Simulation summary

crystal; symmetry; system; functional; result
PuScBr₅; P2₁/m; -; r2SCAN+rVV10; saturation magnetic polarisation Js 0.35 T
YCuGe; P6₃mc; at the lattice parameters of CuYSn; r²SCAN; density of states N(E) averaged over approximately EF ± 0.2 eV 0.127 states/eV per atom
WCo7; P-6m2; at 600 K; r²SCAN; "median mean free path of heat carriers 6.9 nm; median velocity of the phonons responsible for heat conduction 2.5 km/s; median heat-carrier lifetime 2.9 ps"
CrInSeF₂; P4/mmm; -; r²SCAN; total magnetic moment per atom 0.74 Bohr magnetons per atom